First-principles data

When TaNb2Cd2 (I4/mmm) is calculated with r2SCAN, the volume of the unit cell is 192.4 Å³, the number of formula units Z is 2 and the volume per atom is 19.24 Å³.

When Pb2SSeTe2 (C2/m) is calculated with PBE, the volume of the conventional unit cell is 838.3 Å³ and the number of formula units Z is 4.

When orthorhombic BaF2 (Pnma) is calculated with SevenNet-0 (machine-learned potential), the unit cell volume (12 atoms) is 226.6 Å³.

When B1 NaI is calculated with LAK, the conventional cell volume is 271.4 Å³ and the number of atoms in the cell is 8.

We ran AM05 on Ca6SnBiN2 (Fm-3m) and found that its volume of the conventional unit cell is 915.7 Å³ and its number of atoms in the cell is 40.

We ran PBE on rock-salt CsH (Fm-3m) and found that its cell volume (Z = 4) is 266.2 Å³.

When SrGeTeO6 (P312) is calculated with r2SCAN, the volume of the conventional unit cell (Z = 1) is 121.6 Å³.

When Cu2Si3P5 (Cm) is calculated with r2SCAN, the volume of the unit cell is 354.8 Å³ and the number of atoms in the cell is 20.

When Zn4Ga2Te5 (I41/amd) is calculated with r²SCAN+rVV10, the cell volume V is 1235 Å³ and the number of atoms in the cell is 44.

When Cd2SnGeP4 (I-4) is calculated with r2SCAN, the unit cell volume (16 atoms) is 383.0 Å³.

We ran MACE-MPA-0 (machine-learned potential) on GaAlAsSb (R3m) and found that its cell volume V (hexagonal axes) is 316.6 Å³ and its number of formula units Z is 3.

When Zn8Ge8WTe7O48 (P312) is calculated with r²SCANh, the unit-cell volume (Z = 1) is 768.2 Å³.

We ran r2SCAN on AsTe (Fm-3m) and found that its volume of the unit cell is 205.5 Å³ and its number of formula units Z is 4.

When CdCu (P4/mmm) is calculated with N12, the conventional cell volume (2 atoms) is 31.70 Å³ and the volume per atom is 15.85 Å³.

We ran r2SCAN on Y3MgSn2 (P4_2/mmc) and found that its volume of the unit cell is 332.3 Å³, its number of formula units Z is 2 and its volume per atom is 27.69 Å³.

We ran rigid-ion Morse (force field) on SrTiO3 (R-3) and found that its cell volume V (hexagonal axes, 30 atoms) is 410.8 Å³.

We ran PBEsol on BaPdSn2 (Cmcm) and found that its unit-cell volume (16 atoms) is 427.5 Å³ and its volume per atom is 26.72 Å³.

We ran BEEF-vdW on TaNi3 (Fmmm) and found that its unit cell volume is 200.1 Å³ and its number of formula units Z is 4.

When K5CuSe3 (P-62m) is calculated with PET-OMat-S (machine-learned potential), the conventional cell volume is 327.8 Å³ and the number of atoms in the cell is 9.

We ran PBEsol on UNbC2 (R-3m) and found that its conventional cell volume (hexagonal axes) is 150.4 Å³ and its number of formula units Z is 3.

We ran PBEsol on TiMo2Ru3 (P4/mmm) and found that its cell volume V (Z = 1) is 85.82 Å³ and its volume per atom is 14.30 Å³.

We ran PET-OMat-S (machine-learned potential) on L12 YPd3 and found that its cell volume V (4 atoms) is 70.22 Å³.

We ran r²SCAN+rVV10 on Cs3BiCl6 (P2_1/c) and found that its volume of the conventional unit cell is 757.4 Å³ and its number of atoms in the cell is 20.

When Pt3Ge (I4/mcm) is calculated with PBEsol, the unit cell volume (Z = 4) is 239.5 Å³ and the volume per atom is 14.97 Å³.